[GGA-PBE] Hg (Pm-3n, #223): cell volume (8 atoms) = 253.0 Å³
[MACE-MPA-0 (machine-learned potential)] CSiTaZr (R3m, #160): unit-cell volume (hexagonal axes, 12 atoms) = 180.3 Å³
[GGA-PBEsol] wurtzite CdTe: volume of the unit cell (4 atoms) = 136.7 Å³, volume per atom = 34.17 Å³
[r2SCAN+U] BaO6PuY (P-31c, #163): unit-cell volume = 317.0 Å³, number of formula units Z = 2
[r²SCAN] GeS2TeY4 (P2/m, #10): cell volume V = 194.6 Å³, number of atoms in the cell = 8
[GGA-PBEsol] AlCuRh (Fmmm, #69): unit-cell volume (24 atoms) = 374.1 Å³, volume per atom = 15.59 Å³
[DFT-LDA] C40 Si2Ti: unit cell volume = 121.7 Å³, number of atoms in the cell = 9
[HSE] cubic O2Zr: volume of the conventional unit cell = 130.3 Å³, number of atoms in the cell = 12, volume per atom = 10.86 Å³